Simulation summary

wurtzstannite copper cadmium germanium sulfide, positive charge carriers (holes) by r2SCAN + spin-orbit coupling (remark: The undoped crystal's own electrons and holes change the coefficient by 10 μV/K or more up to 10¹⁹ per cm³ at 900 K, and the second set's often at heavier doping and lower temperature too. Those values hang on the gap, and on giving electrons and holes the same relaxation time. r2SCAN usually makes a gap too narrow. HSE06 gives these bands a gap of 1.67 eV) -> (PF/τ)_max (300 K) 11 ×10¹⁰ W/(m K² s), (PF/τ)_max (600 K) 28 ×10¹⁰ W/(m K² s), (PF/τ)_max (900 K) 43 ×10¹⁰ W/(m K² s)
barium aluminum oxide [P6322, hexagonal], positive charge carriers (holes) by r2SCAN + spin-orbit coupling -> (PF/τ)_max (300 K) 22 ×10¹⁰ W/(m K² s)
GaMgO4Rh [Imma, orthorhombic], positive charge carriers (holes) by r2SCAN + spin-orbit coupling (remark: The undoped crystal's own electrons and holes change the coefficient by 10 μV/K or more up to 10¹⁸ per cm³ at 900 K, and the second set's often at heavier doping and lower temperature too. Those values hang on the gap, and on giving electrons and holes the same relaxation time. r2SCAN usually makes a gap too narrow. HSE06 gives these bands a gap of 2.60 eV) -> (PF/τ)_max (300 K) 5.6 ×10¹⁰ W/(m K² s), (PF/τ)_max (600 K) 15 ×10¹⁰ W/(m K² s), (PF/τ)_max (900 K) 23 ×10¹⁰ W/(m K² s)
Ba5PtSe4 [I4/mmm, tetragonal], conduction electrons by r2SCAN + spin-orbit coupling -> (PF/τ)_max (300 K) 7.5 ×10¹⁰ W/(m K² s), (PF/τ)_max (600 K) 14 ×10¹⁰ W/(m K² s), (PF/τ)_max (900 K) 20 ×10¹⁰ W/(m K² s)
chalcopyrite CuGaTe2 [I-42d], electrons by r2SCAN + spin-orbit coupling (remark: The undoped crystal's own electrons and holes change the coefficient by 10 μV/K or more up to 10¹⁸ per cm³ at 900 K, and the second set's often at heavier doping and lower temperature too. Those values hang on the gap, and on giving electrons and holes the same relaxation time. r2SCAN usually makes a gap too narrow. HSE06 gives these bands a gap of 1.18 eV) -> (PF/τ)_max (300 K) 13 ×10¹⁰ W/(m K² s), (PF/τ)_max (600 K) 41 ×10¹⁰ W/(m K² s), (PF/τ)_max (900 K) 68 ×10¹⁰ W/(m K² s)
CdInSbSe [R3m, rhombohedral], conduction electrons by r2SCAN + spin-orbit coupling (remark: The undoped crystal's own electrons and holes change the coefficient by 10 μV/K or more up to 10¹⁸ per cm³ at 300 K, up to 10¹⁹ at 600 K and up to 10¹⁹ at 900 K, and the second set's often at heavier doping and lower temperature too. Those values hang on the gap, and on giving electrons and holes the same relaxation time. r2SCAN usually makes a gap too narrow. HSE06 gives these bands a gap of 0.18 eV) -> maximum power factor per unit relaxation time (PF/τ) for Seebeck magnitudes ≥ 100 μV/K at 900 K 5.0 ×10¹⁰ W/(m K² s)
Ba3Ge2N2 [P21/m], electrons by HSE06 + spin-orbit coupling -> (PF/τ)_max (300 K) 0.19 ×10¹⁰ W/(m K² s), (PF/τ)_max (600 K) 0.87 ×10¹⁰ W/(m K² s), (PF/τ)_max (900 K) 2.2 ×10¹⁰ W/(m K² s)
scheelite-type SrMoO4 [I41/a], electrons by HSE06 + spin-orbit coupling -> (PF/τ)_max (300 K) 6.4 ×10¹⁰ W/(m K² s), (PF/τ)_max (600 K) 14 ×10¹⁰ W/(m K² s), (PF/τ)_max (900 K) 19 ×10¹⁰ W/(m K² s)
BaO5Sr2Zr [Immm, orthorhombic], conduction electrons by r2SCAN + spin-orbit coupling -> (PF/τ)_max (300 K) 6.5 ×10¹⁰ W/(m K² s), (PF/τ)_max (600 K) 18 ×10¹⁰ W/(m K² s), (PF/τ)_max (900 K) 31 ×10¹⁰ W/(m K² s)
rhodium bromide [C2/m, monoclinic], conduction electrons by HSE06 + spin-orbit coupling -> (PF/τ)_max (300 K) 18 ×10¹⁰ W/(m K² s), (PF/τ)_max (600 K) 35 ×10¹⁰ W/(m K² s), (PF/τ)_max (900 K) 40 ×10¹⁰ W/(m K² s)
Li5Pt2H9 [I4/mcm], holes by HSE06 + spin-orbit coupling -> (PF/τ)_max (300 K) 6.5 ×10¹⁰ W/(m K² s), (PF/τ)_max (600 K) 14 ×10¹⁰ W/(m K² s), (PF/τ)_max (900 K) 20 ×10¹⁰ W/(m K² s)
Cu2GeSTe3Zn [Cm, monoclinic], conduction electrons by HSE06 + spin-orbit coupling -> (PF/τ)_max (300 K) 3.3 ×10¹⁰ W/(m K² s), (PF/τ)_max (600 K) 11 ×10¹⁰ W/(m K² s), (PF/τ)_max (900 K) 22 ×10¹⁰ W/(m K² s)
Hg3Se2Te [Cc, monoclinic], positive charge carriers (holes) by HSE06 + spin-orbit coupling -> (PF/τ)_max (300 K) 4.6 ×10¹⁰ W/(m K² s), (PF/τ)_max (600 K) 15 ×10¹⁰ W/(m K² s), (PF/τ)_max (900 K) 27 ×10¹⁰ W/(m K² s)
As4Si3 [P-43m, cubic], conduction electrons by r2SCAN + spin-orbit coupling (remark: The undoped crystal's own electrons and holes change the coefficient by 10 μV/K or more up to 10¹⁸ per cm³ at 600 K and up to 10¹⁹ at 900 K, and the second set's often at heavier doping and lower temperature too. Those values hang on the gap, and on giving electrons and holes the same relaxation time. r2SCAN usually makes a gap too narrow. HSE06 gives these bands a gap of 0.92 eV) -> maximum power factor per unit relaxation time (PF/τ) for Seebeck magnitudes ≥ 100 μV/K at 900 K 39 ×10¹⁰ W/(m K² s)
Al3GaSb4 [P-43m, cubic], positive charge carriers (holes) by HSE06 + spin-orbit coupling -> (PF/τ)_max (300 K) 5.1 ×10¹⁰ W/(m K² s), (PF/τ)_max (600 K) 16 ×10¹⁰ W/(m K² s), (PF/τ)_max (900 K) 33 ×10¹⁰ W/(m K² s)
PbCl2-type thorium disulphide, positive charge carriers (holes) by r2SCAN + spin-orbit coupling -> (PF/τ)_max (300 K) 13 ×10¹⁰ W/(m K² s), (PF/τ)_max (600 K) 36 ×10¹⁰ W/(m K² s), (PF/τ)_max (900 K) 58 ×10¹⁰ W/(m K² s)
CdC7H2O6·3H2O [P1, triclinic], conduction electrons by HSE06 + spin-orbit coupling (remark: The electrons are so heavy that they may hop rather than move in bands, which the calculation assumes) -> (PF/τ)_max (300 K) 8.5 ×10¹⁰ W/(m K² s), (PF/τ)_max (600 K) 11 ×10¹⁰ W/(m K² s), (PF/τ)_max (900 K) 9.7 ×10¹⁰ W/(m K² s)
AlAsCdSe [R3m, rhombohedral], conduction electrons by r2SCAN + spin-orbit coupling -> maximum power factor per unit relaxation time (PF/τ) for Seebeck magnitudes ≥ 100 μV/K at 900 K 7.0 ×10¹⁰ W/(m K² s)
CaSr2Te3 [P-3m1, trigonal], positive charge carriers (holes) by r2SCAN + spin-orbit coupling -> (PF/τ)_max (300 K) 5.2 ×10¹⁰ W/(m K² s), (PF/τ)_max (600 K) 13 ×10¹⁰ W/(m K² s)
P2Se6Si [R3, rhombohedral], positive charge carriers (holes) by r2SCAN + spin-orbit coupling (remark: The undoped crystal's own electrons and holes change the coefficient by 10 μV/K or more up to 10¹⁸ per cm³ at 900 K, and the second set's often at heavier doping and lower temperature too. Those values hang on the gap, and on giving electrons and holes the same relaxation time. r2SCAN usually makes a gap too narrow. HSE06 gives these bands a gap of 1.72 eV) -> (PF/τ)_max (300 K) 25 ×10¹⁰ W/(m K² s), (PF/τ)_max (600 K) 35 ×10¹⁰ W/(m K² s), (PF/τ)_max (900 K) 42 ×10¹⁰ W/(m K² s)
rock-salt gallium mononitride [Fm-3m, cubic], conduction electrons by r2SCAN + spin-orbit coupling (remark: The undoped crystal's own electrons and holes change the coefficient by 10 μV/K or more up to 10¹⁸ per cm³ at 900 K, and the second set's often at heavier doping and lower temperature too. Those values hang on the gap, and on giving electrons and holes the same relaxation time. r2SCAN usually makes a gap too narrow. HSE06 gives these bands a gap of 1.90 eV) -> (PF/τ)_max (300 K) 6.8 ×10¹⁰ W/(m K² s), (PF/τ)_max (600 K) 19 ×10¹⁰ W/(m K² s), (PF/τ)_max (900 K) 34 ×10¹⁰ W/(m K² s)
zinc pyrosulfate [P-1, triclinic], positive charge carriers (holes) by r2SCAN + spin-orbit coupling (remark: The holes are so heavy that they may hop rather than move in bands, which the calculation assumes) -> (PF/τ)_max (300 K) 11 ×10¹⁰ W/(m K² s), (PF/τ)_max (600 K) 9.6 ×10¹⁰ W/(m K² s), (PF/τ)_max (900 K) 9.6 ×10¹⁰ W/(m K² s)
BiCdISe2 [C2/m, monoclinic], conduction electrons by r2SCAN + spin-orbit coupling (remark: The undoped crystal's own electrons and holes change the coefficient by 10 μV/K or more up to 10¹⁸ per cm³ at 900 K, and the second set's often at heavier doping and lower temperature too. Those values hang on the gap, and on giving electrons and holes the same relaxation time. r2SCAN usually makes a gap too narrow. HSE06 gives these bands a gap of 1.58 eV) -> (PF/τ)_max (300 K) 11 ×10¹⁰ W/(m K² s), (PF/τ)_max (600 K) 18 ×10¹⁰ W/(m K² s), (PF/τ)_max (900 K) 20 ×10¹⁰ W/(m K² s)
bromine mononitrate [P212121, orthorhombic], conduction electrons by r2SCAN + spin-orbit coupling -> maximum power factor per unit relaxation time (PF/τ) for Seebeck magnitudes ≥ 100 μV/K at room temperature 36 ×10¹⁰ W/(m K² s)
N7ScSi4Sr [P63mc, hexagonal], positive charge carriers (holes) by HSE06 + spin-orbit coupling -> (PF/τ)_max (300 K) 21 ×10¹⁰ W/(m K² s), (PF/τ)_max (600 K) 32 ×10¹⁰ W/(m K² s), (PF/τ)_max (900 K) 40 ×10¹⁰ W/(m K² s)
As4Sr3 [Fdd2, orthorhombic], conduction electrons by HSE06 + spin-orbit coupling -> (PF/τ)_max (300 K) 11 ×10¹⁰ W/(m K² s), (PF/τ)_max (600 K) 28 ×10¹⁰ W/(m K² s), (PF/τ)_max (900 K) 41 ×10¹⁰ W/(m K² s)
selenium disulphide [P1, triclinic], conduction electrons by HSE06 + spin-orbit coupling -> (PF/τ)_max (300 K) 10 ×10¹⁰ W/(m K² s), (PF/τ)_max (600 K) 30 ×10¹⁰ W/(m K² s), (PF/τ)_max (900 K) 46 ×10¹⁰ W/(m K² s)
indium orthotantalate [Cmmm, orthorhombic], conduction electrons by HSE06 + spin-orbit coupling -> (PF/τ)_max (300 K) 3.8 ×10¹⁰ W/(m K² s), (PF/τ)_max (600 K) 14 ×10¹⁰ W/(m K² s), (PF/τ)_max (900 K) 27 ×10¹⁰ W/(m K² s)
Sr2Sb2O2Se3 [C2/m], holes by r2SCAN + spin-orbit coupling (remark: The undoped crystal's own electrons and holes change the coefficient by 10 μV/K or more up to 10¹⁸ per cm³ at 900 K, and the second set's often at heavier doping and lower temperature too. Those values hang on the gap, and on giving electrons and holes the same relaxation time. r2SCAN usually makes a gap too narrow. HSE06 gives these bands a gap of 1.12 eV) -> maximum power factor per unit relaxation time (PF/τ) for Seebeck magnitudes ≥ 100 μV/K at room temperature 4.4 ×10¹⁰ W/(m K² s), maximum power factor per unit relaxation time (PF/τ) for Seebeck magnitudes ≥ 100 μV/K at 600 K 25 ×10¹⁰ W/(m K² s)
Al2Cu3GaSe6 [C2, monoclinic], positive charge carriers (holes) by HSE06 + spin-orbit coupling -> (PF/τ)_max (300 K) 8.3 ×10¹⁰ W/(m K² s), (PF/τ)_max (600 K) 27 ×10¹⁰ W/(m K² s), (PF/τ)_max (900 K) 45 ×10¹⁰ W/(m K² s)
ilmenite-type calcium metastannate, conduction electrons by r2SCAN + spin-orbit coupling -> (PF/τ)_max (300 K) 2.6 ×10¹⁰ W/(m K² s), (PF/τ)_max (600 K) 7.1 ×10¹⁰ W/(m K² s), (PF/τ)_max (900 K) 13 ×10¹⁰ W/(m K² s)
PSbSr2Zn [P21/m, monoclinic], conduction electrons by HSE06 + spin-orbit coupling -> (PF/τ)_max (300 K) 13 ×10¹⁰ W/(m K² s), (PF/τ)_max (600 K) 28 ×10¹⁰ W/(m K² s), (PF/τ)_max (900 K) 40 ×10¹⁰ W/(m K² s)